First-principles data

| crystal | space group | functional | computed minimum direct band gap with spin-orbit coupling [eV] |
|---|---|---|---|
| Na2Bi4O7 | C2/c | DFT-r2SCAN | 3.11 |